First-principles data

Q: What does DFT (r2SCAN) give for TiTcPtGa (space group F-43m, No. 216)?
A: The energy above the ground-state hull is 0.0 meV per atom, the cohesive energy per atom is 5.62 eV/atom, the DOS(EF) is 0.03 per eV per atom, the γ_band is 0.28 mJ/(mol K²), the ρ_calc is 11.77 g/cm3 and the formation energy E_f calculated with spin–orbit coupling (SOC) is -0.748 eV/atom.

Q: What does r2SCAN+rVV10 give for NaCeAuSe3 (space group P2_1/m, No. 11)?
A: The energy above the ground-state hull is 69 meV per atom, the cohesive energy per atom is 4.16 eV/atom, the DOS(EF) is 0.48 per eV per atom, the γ_band is 6.78 mJ/(mol K²), the ρ_calc is 6.47 g/cm3 and the formation energy E_f calculated with spin–orbit coupling (SOC) is -1.261 eV/atom.

Task: estimate the DFT (r2SCAN) result for BaGaSb (space group P3m1, No. 156).
Answer: softest optical mode frequency at q = 0 (negative if unstable) 94.89 1/cm, average linear thermal expansion coefficient at 300 K 16.02 10⁻⁶/K, Grüneisen coefficient at a temperature of 300 K 1.448, Cp (300 K) 74.61 J/(mol K) and absolute entropy at 298.15 K 135.03 J/(mol K)

Task: estimate the PET-OMat, harmonic, at constant volume, on a structure that the potential relaxed and DFT didn't result for ordered FeSn0.5Ge0.5 (space group P3m1, No. 156).
Answer: harmonic vibrational heat capacity at T = 298 K using a machine-learning force field (MLFF) 46.8 J/(mol K)

Q: What does DFT (r2SCAN) give for BaBiOsO6 (space group P312, No. 149)?
A: The energy above the ground-state hull is 50 meV per atom, the cohesive energy per atom is 4.91 eV/atom, the DOS(EF) is 0.47 per eV per atom, the γ_band is 9.99 mJ/(mol K²), the ρ_calc is 6.94 g/cm3 and the formation energy E_f calculated with spin–orbit coupling (SOC) is -1.582 eV/atom.

Q: What does DFT-PBEsol give for CdSiPAs (space group I2_12_12_1, No. 24)?
A: The softest optical mode frequency at q = 0 (negative if unstable) is 51.25 1/cm, the average linear thermal expansion coefficient at 300 K is 4.503 10⁻⁶/K, the Grüneisen coefficient at a temperature of 300 K is 0.613, the Cp (300 K) is 88.48 J/(mol K) and the absolute entropy at 298.15 K is 121.60 J/(mol K).

Q: What does DFT (r2SCAN) give for HgCrO4 (space group Cmcm, No. 63)?
A: The S_vib(50 K) is 25.2 J/(mol K), the S_vib(100 K) is 59.4 J/(mol K), the S_vib(200 K) is 114.6 J/(mol K), the S_vib(298 K) is 156.6 J/(mol K), the S_vib(600 K) is 244.2 J/(mol K) and the S_vib(1000 K) is 316.2 J/(mol K).

Q: What does r2SCAN+rVV10 give for a-Si–N–H (32 at.% Si, 38 at.% N and 30 at.% H, 2.261 g/cm3) (remark: a learned potential made the glass)?
A: The S_vib(300 K) is 1.144 k_B per atom and the zero-point energy is 152 meV per atom.

Q: What does DFT (r2SCAN) give for VCo2Pt3 (space group Cmmm)?
A: The energy above the ground-state hull is 50 meV per atom, the cohesive energy per atom is 5.52 eV/atom, the DOS(EF) is 0.71 per eV per atom, the γ_band is 10.02 mJ/(mol K²), the ρ_calc is 15.24 g/cm3 and the formation energy E_f calculated with spin–orbit coupling (SOC) is -0.315 eV/atom.

Q: What does DFT (r2SCAN) give for Sr2PdAuIn4 (space group Amm2, No. 38)?
A: The energy above the ground-state hull is 4 meV per atom, the cohesive energy per atom is 3.25 eV/atom, the DOS(EF) is 0.38 per eV per atom, the γ_band is 7.12 mJ/(mol K²), the ρ_calc is 7.71 g/cm3 and the formation energy E_f calculated with spin–orbit coupling (SOC) is -0.673 eV/atom.

Task: estimate the PBEsol+DMFT result for NbRh7 (space group Fm-3m, No. 225).
Answer: γel 21.896 mJ/(mol K²)

Task: estimate the DFT (r2SCAN) result for Ni2AuAl (space group P4/mmm, No. 123).
Answer: energy above the ground-state hull 71 meV per atom, cohesive energy per atom 4.39 eV/atom, DOS(EF) 0.50 per eV per atom, γ_band 4.76 mJ/(mol K²), ρ_calc 11.08 g/cm3 and formation energy E_f calculated with spin–orbit coupling (SOC) -0.324 eV/atom

Q: What does DFT (r2SCAN) give for Y4RhSb (space group P2_1/m, No. 11)?
A: The energy above the ground-state hull is 78 meV per atom, the cohesive energy per atom is 4.84 eV/atom, the DOS(EF) is 0.80 per eV per atom, the γ_band is 11.28 mJ/(mol K²), the ρ_calc is 5.88 g/cm3 and the formation energy E_f calculated with spin–orbit coupling (SOC) is -0.761 eV/atom.

Q: What does PET-OMAD-S (machine-learned potential) give for MgSnSb2 (space group I-42d)?
A: The softest optical mode frequency at q = 0 (negative if unstable) is 50.21 1/cm, the average linear thermal expansion coefficient at 300 K is -3.372 10⁻⁶/K, the Grüneisen coefficient at a temperature of 300 K is -0.376, the Cp (300 K) is 95.20 J/(mol K) and the absolute entropy at 298.15 K is 160.88 J/(mol K).

Task: estimate the r2SCAN+rVV10 result for Eu2SI (space group R-3m, No. 166).
Answer: energy above the ground-state hull 16 meV per atom, cohesive energy per atom 4.28 eV/atom, DOS(EF) 0.33 per eV per atom, γ_band 3.16 mJ/(mol K²), ρ_calc 6.61 g/cm3 and formation energy E_f calculated with spin–orbit coupling (SOC) -1.941 eV/atom

Task: estimate the DFT (r2SCAN) result for YAu4Sb (space group F-43m, No. 216).
Answer: energy above the ground-state hull 121 meV per atom, cohesive energy per atom 3.80 eV/atom, DOS(EF) 0.14 per eV per atom, γ_band 1.98 mJ/(mol K²), ρ_calc 13.3 g/cm3 and formation energy E_f calculated with spin–orbit coupling (SOC) -0.423 eV/atom

Q: What does DFT (r2SCAN) give for MnRuAl12 (space group Amm2, No. 38)?
A: The energy above the ground-state hull is 7 meV per atom, the cohesive energy per atom is 3.99 eV/atom, the DOS(EF) is 0.23 per eV per atom, the γ_band is 7.7 mJ/(mol K²) and the ρ_calc is 3.72 g/cm3.

Q: What does a learned potential, harmonic, at constant volume, without any electrons' part, on a structure that the potential relaxed and DFT didn't give for Rh4Zn3Sn (space group P4/mmm, No. 123)?
A: The harmonic vibrational heat capacity at T = 298 K using a machine-learning force field (MLFF) is 188.0 J/(mol K).

Task: estimate the DFT (r2SCAN) result for BaCa2F6 (space group C2/m, No. 12).
Answer: S_vib(50 K) 29.7 J/(mol K), S_vib(100 K) 85.5 J/(mol K), S_vib(200 K) 187.2 J/(mol K), S_vib(298 K) 262.8 J/(mol K), S_vib(600 K) 410.4 J/(mol K) and S_vib(1000 K) 522.9 J/(mol K)

Task: estimate the PBEsol+DMFT result for HfTiAu2 (space group C2/m).
Answer: γel 27.020 mJ/(mol K²)

Q: What does PBEsol+DMFT give for the (110) ordered Fe2Ga0.5Al2.5 surface (space group P4/mmm, No. 123) (6.2 Å thick film)?
A: The γel is 68.70 mJ/(mol K²).

Q: What does PET-OMAD-S (machine-learned potential) give for Zr3Te (space group Pm-3n, No. 223)?
A: The softest optical mode frequency at q = 0 (negative if unstable) is 90.82 1/cm, the average linear thermal expansion coefficient at 300 K is 12.91 10⁻⁶/K, the Grüneisen coefficient at a temperature of 300 K is 2.054, the Cp (300 K) is 98.84 J/(mol K) and the absolute entropy at 298.15 K is 154.80 J/(mol K).

Q: What does DFT (r2SCAN) give for Mg5Rh6Sb (space group Immm, No. 71)?
A: The energy above the ground-state hull is 0.0 meV per atom, the cohesive energy per atom is 4.25 eV/atom, the DOS(EF) is 0.30 per eV per atom, the γ_band is 8.6 mJ/(mol K²), the ρ_calc is 7.95 g/cm3 and the formation energy E_f calculated with spin–orbit coupling (SOC) is -0.597 eV/atom.

Q: What does DFT (r2SCAN) give for Co2Pt4CuAu (space group P4mm)?
A: The energy above the ground-state hull is 44 meV per atom, the cohesive energy per atom is 5.03 eV/atom, the DOS(EF) is 0.72 per eV per atom, the γ_band is 13.60 mJ/(mol K²), the ρ_calc is 17.01 g/cm3 and the formation energy E_f calculated with spin–orbit coupling (SOC) is -0.087 eV/atom.

Q: What does DFT (r2SCAN) give for Mg3CoAl3Si2 (space group P-62m, No. 189)?
A: The energy above the ground-state hull is 119 meV per atom, the cohesive energy per atom is 3.48 eV/atom, the DOS(EF) is 0.23 per eV per atom, the γ_band is 4.77 mJ/(mol K²) and the ρ_calc is 3.05 g/cm3.

Q: What does PBEsol+DMFT give for Rh5Ni (space group P-3m1, No. 164)?
A: The γel is 27.258 mJ/(mol K²).

Q: What does DFT (r2SCAN) give for TaV5Pt2 (space group P-4m2, No. 115)?
A: The energy above the ground-state hull is 10 meV per atom, the cohesive energy per atom is 5.81 eV/atom, the DOS(EF) is 0.89 per eV per atom, the γ_band is 16.72 mJ/(mol K²), the ρ_calc is 11.84 g/cm3 and the formation energy E_f calculated with spin–orbit coupling (SOC) is -0.488 eV/atom.

Q: What does r2SCAN+U give for LiFeGe2O6 (space group C2/c, No. 15)?
A: The S_vib(50 K) is 8 J/(mol K), the S_vib(100 K) is 36 J/(mol K), the S_vib(200 K) is 107 J/(mol K), the S_vib(298 K) is 172 J/(mol K), the S_vib(600 K) is 317 J/(mol K) and the S_vib(1000 K) is 437 J/(mol K).

Q: What does DFT (r2SCAN) give for EuYPb6 (space group P4/mmm, No. 123)?
A: The energy above the ground-state hull is 4 meV per atom, the cohesive energy per atom is 3.33 eV/atom, the DOS(EF) is 0.65 per eV per atom, the γ_band is 12.24 mJ/(mol K²), the ρ_calc is 10.51 g/cm3 and the formation energy E_f calculated with spin–orbit coupling (SOC) is -0.455 eV/atom.

Q: What does DFT (r2SCAN) give for A15 Ti3Hg?
A: The energy above the ground-state hull is 0.0 meV per atom, the DOS(EF) is 0.83 per eV per atom, the γ_band is 7.80 mJ/(mol K²), the ρ_calc is 8.25 g/cm3 and the formation energy E_f calculated with spin–orbit coupling (SOC) is -0.198 eV/atom.

Q: What does PBEsol+DMFT give for Sc2ZrTiCu8 (space group I4/mmm, No. 139) (in the Sc2ZrTiAg8 lattice)?
A: The γel is 38.86 mJ/(mol K²).

Q: What does PBEsol+DMFT give for PdZr2 (space group I4/mcm, No. 140)?
A: The γel is 9.159 mJ/(mol K²).